Formula & Symmetry & Theory & Result \\
\hline
dolomite-type BaB$_{2}$TiO$_{6}$ & - & r²SCANh & cell volume V (hexagonal axes, 30 atoms) 359.1 Å³; volume per atom 11.97 Å³ \\
orthorhombic gallium vanadium oxide GaVO$_{4}$ & Pnc2 & PBEsol & cell volume V (Z = 2) 117.0 Å³ \\